First-principles data

Zn2TiO4 (P4122) was studied in B3LYP, where its net magnetic moment μ equals 0.00 μB/atom.

Within r²SCAN+rVV10, Y3NiGe2 (Pnma) (remark: the magnetic order is undecided) is found to have a net magnetic moment μ of 0.15 μB/atom.

2H-TaSe2 was studied in r²SCAN+rVV10, where its net magnetic moment μ equals 0.00 μB/atom.

Within r²SCAN, Co14 Fe1 Ge1 (P4/mmm, tetragonal) is found to have a net magnetic moment μ of 1.73 μB/atom.

Within GGA-PBEsol, Cr4 Mg1 Mn1 Se8 (F-43m, cubic) is found to have a net magnetic moment μ of 1.21 μB/atom.

Within r²SCAN, Ba2 Br2 H5 Na2 Rb1 (I4/mmm, tetragonal) is found to have a net magnetic moment μ of 0.00 μB/atom.

Ni2 Rh1 Sr1 (R3m, rhombohedral) was studied in r²SCAN, where its net magnetic moment μ equals 0.42 μB/atom.

Y5 Zn3 (P4/mmm, tetragonal) was studied in r²SCAN, where its net magnetic moment μ equals 0.00 μB/atom.